* C16H20Co3N14O12 (P-1, No. 2): r2SCAN+rVV10 volume 10 Å³/atom
* Cd2ZnSe3 (Cmc21, No. 36), temperature: 900, bands: hse06, carriers: electrons, doping: 19: phonons at Γ and the response to a field (r2SCAN+rVV10) static permittivity, as AMSET was given it 9.6, polar phonon's effective energy 27 meV
* Au5In9Sn (Cm, No. 8), Pd-on-Au substitution (PdAu) (site 1 of 5), 1/15 substitution: HSE06 substitution energy -0.8 eV
* Sr2Zn3O5 (Immm, No. 71): HSE06 with spin-orbit coupling where it matters, at 300 K density-of-states mass of the electrons in HSE06 0.34 mₑ